| compound | symmetry | functional | result | measured |
|---|---|---|---|---|
| Ca2Cu6As5 | I4/mmm | r2SCAN meta-GGA | mass density 6.25 g cm⁻³; signed distance to the hull of all other phases (positive above) 23 meV per atom; cohesion energy 3.65 eV atom⁻¹; DOS at EF 0.22 per eV per atom | - |
| YNiP | Pnma, #62 | DFT (PBE) | mass density 6.10 g cm⁻³; signed distance to the hull of all other phases (positive above) 111 meV per atom; cohesion energy 5.28 eV atom⁻¹; DOS at EF 0.15 per eV per atom | - |
| BaYF5 | C2/c, #15 | r2SCAN meta-GGA | mass density 5.09 g cm⁻³; signed distance to the hull of all other phases (positive above) 8 meV per atom; cohesion energy 5.89 eV atom⁻¹ | - |
| Li2O | Fm-3m, #225 | DFT (PBEsol) | mass density 2.07 g cm⁻³ | density = 2.023 g/cm³ |
| IrBe | Pm-3m, #221 | DFT (PBE) | mass density 15.23 g cm⁻³; cohesion energy 6.09 eV atom⁻¹; DOS at EF 0.60 per eV per atom | - |
| Rb2Sn2Po7 | P4/mbm, #127 | r2SCAN+rVV10 | mass density 6.65 g cm⁻³; cohesion energy 2.70 eV atom⁻¹ | - |
| PbI2 | Cm, #8 | DFT (PBE) | mass density 5.18 g cm⁻³; signed distance to the hull of all other phases (positive above) 73 meV per atom; cohesion energy 2.46 eV atom⁻¹ | PbI2 (P-3m1): density = 6.2 g/cm³ (300 K), cohesive energy = 1.97 eV per atom |
| IBrCl | P21/c, #14 | rev-vdW-DF2 | mass density 3.97 g cm⁻³; signed distance to the hull of all other phases (positive above) 49 meV per atom | - |